{"compound": "orthorhombic Zn2TaN3 (zinc tantalum nitride)", "space_group": "#36", "system": "(100) surface, 9.7 Å slab", "method": "HISS", "surface ionization potential (IP) [eV]": 6.66}